Computed values

Compound  Space group  Theory  Result
tetragonal Ce₂WC₂  No. 136  DFT-r2SCAN  nearest-neighbour W–C distance 2.08 angstrom; nearest-neighbour Ce–C distance 2.51 angstrom
monoclinic K₂Sc₂ZrS₆  No. 12  r²SCAN+rVV10  nearest-neighbour Zr–S distance 2.57 angstrom; nearest-neighbour Sc–S distance 2.59 angstrom; nearest-neighbour K–S distance 3.14 angstrom
hexagonal Y₂Pd₆Sb₃  No. 189  DFT-r2SCAN  nearest-neighbour Pd–Sb distance 2.55 angstrom; nearest-neighbour Y–Pd distance 3.16 angstrom
hexagonal Ca₂Pt₆Ge₃  No. 189  DFT-r2SCAN  nearest-neighbour Pt–Ge distance 2.41 angstrom; nearest-neighbour Ca–Pt distance 3.00 angstrom